At the r²SCAN level, monoclinic Cd$_6$Bi$_2$O$_9$ (P2) shows a net magnetic moment of 0.00 μB per formula unit. According to r2SCAN+D3, B20 CoSi (P213) has a total magnetic moment of 0.00 μB per formula unit.